Computed values

## LaCo₂Al₁₀ [Cmcm, no. 63]
r2SCAN results
plasma frequency: 2.71 eV
rms Fermi velocity: 3.65 ×10⁵ m/s
resistivity times mean free path: 27.6 ×10⁻¹⁶ Ω m²
lowest plasma frequency: 2.56 eV
highest plasma frequency: 2.93 eV
resistivity times mean free path along best axis: 21.7 ×10⁻¹⁶ Ω m²